r2SCAN+rVV10 gives C$_{19}$H$_{13}$NO in #2 a first-neighbor distance r(C–H) of 1.08 Å, a first-neighbor distance r(C–O) of 1.24 Å, a shortest C–C bond length of 1.38 Å and a first-neighbor distance r(C–N) of 1.38 Å.